Q: What does r2SCAN give for Y₃TaO₇ (P1̄)?
A: The single-crystal elastic constant C24 is 3.5 GPa, the single-crystal elastic constant C25 is -0.8 GPa, the single-crystal elastic constant C26 is 22.0 GPa, the single-crystal elastic constant C34 is 23.6 GPa, the single-crystal elastic constant C35 is -15.8 GPa and the single-crystal elastic constant C36 is 11.5 GPa.

Q: What does r2SCAN+SOC give for conduction electrons in normal spinel Mg₂TiO₄ (Fd3̄m) (remark: The electrons are so heavy that they may hop rather than move in bands, which the calculation assumes)?
A: The absolute Seebeck coefficient S(T = 300 K) at doping level N = 1e+18 cm⁻³ is -862 μV K⁻¹, the absolute Seebeck coefficient S(T = 300 K) at doping level N = 1e+19 cm⁻³ is -663 μV K⁻¹, the absolute Seebeck coefficient S(T = 300 K) at doping level N = 1e+20 cm⁻³ is -466 μV K⁻¹ and the absolute Seebeck coefficient S(T = 300 K) at doping level N = 1e+21 cm⁻³ is -273 μV K⁻¹.

Task: estimate the r2SCAN result for CaAlPO (Pmc21).
Answer: Kurtz–Perry effective second-harmonic generation coefficient dKP 1.55 pm/V, max. d_SHG (all polarizations parallel) 3.07 pm/V and Miller's delta 0.025 pm/V

Task: estimate the r2SCAN result for Mg₇Mn (P6̄m2).
Answer: magnetization M 0.51 Bohr magnetons per atom

Task: estimate the r2SCAN result for ThPt (Cmcm).
Answer: DOS(EF) (with SOC) 0.61 per eV per atom

Q: What does r2SCAN give for recoil-free γ-ray resonance absorption by iridium-193 in Rh₉Ir₂Pt (P4/mmm)?
A: The Ir isomer shift δ (vs. Ir metal) is 0.71 mm/s.

Task: estimate the r2SCAN result for Ti solute in Au.
Answer: d(SFE)/dc 2.004 mJ/m² per at.%, solute-free stacking fault energy 32.428 mJ/m² and misfit volume ΔV -1.593 Å3

Task: estimate the HSE06 result for MgHfSn₂(112̄0) (R3̄m) (slab thickness = 8.3 Å).
Answer: vacuum work function 3.85 eV

Task: estimate the r2SCAN result for Ni₂PdSn (Fm3̄m).
Answer: plasma frequency 6.42 eV, square root of the mean-square Fermi velocity 6.26 ×10⁵ m/s and electrical resistivity times electron MFP 7.49 ×10⁻¹⁶ Ω m²

Q: What does r2SCAN+SOC give for conduction electrons in La₂HfN₂Se₂ (I4/mmm) (remark: The undoped crystal's own electrons and holes change the coefficient by 10 μV/K or more up to 10¹⁸ per cm³ at 900 K, and the second set's often at heavier doping and lower temperature too. Those values hang on the gap, and on giving electrons and holes the same relaxation time. r2SCAN usually makes a gap too narrow. HSE06 gives these bands a gap of 1.59 eV)?
A: The absolute Seebeck coefficient S(T = 900 K) at doping level N = 1e+18 cm⁻³ is -591 μV K⁻¹, the absolute Seebeck coefficient S(T = 900 K) at doping level N = 1e+19 cm⁻³ is -409 μV K⁻¹, the absolute Seebeck coefficient S(T = 900 K) at doping level N = 1e+20 cm⁻³ is -221 μV K⁻¹ and the absolute Seebeck coefficient S(T = 900 K) at doping level N = 1e+21 cm⁻³ is -103 μV K⁻¹.

Task: estimate the HSE06 result for LaRh₂Si₂P (I4/mmm).
Answer: softest optical mode frequency at q = 0 (negative if unstable) -73.68 cm-1

Q: What does r2SCAN+rVV10 give for amorphous 78.8ZrO₂–17.6Ta₂O₅–3.6La₂O₃ (mol%) (remark: a learned potential made the glass)?
A: The density ρ is 6.304 g/cc, the E-modulus is 117.394 GPa, the cation coordination number (mean) is 6.376, the avg. bond length is 2.117 Å and the formation energy per atom is -3.469 eV per atom.

Task: estimate the r2SCAN+rVV10 with HSE06 band edges result for indium (101) bonded to Hf-terminated orthorhombic perovskite-structured strontium hafnate (010).
Answer: barrier height ΦBn 2.06 eV

Task: estimate the r2SCAN result for Y₂CdGe₂ (P4/mbm).
Answer: 400–700 nm absorption cross section per volume of a sphere in water in the small-particle limit 11 μm²/μm³ and 700–1350 nm absorption cross section per volume of a sphere in water in the small-particle limit 5.0 μm²/μm³

Task: estimate the PBEsol result for Y₂Ge₂O₇ (C2/m) (biaxially strained by -1% in the (001) plane).
Answer: calculated Eg (direct) 4.087 eV

Task: estimate the phonons at Γ and the response to a field (r2SCAN+rVV10) result for SiSe2 (P42/nmc) (temperature: 300, carriers: holes, doping: 19).
Answer: low-frequency dielectric constant used as input to AMSET 8.2 and ħω_po 42 meV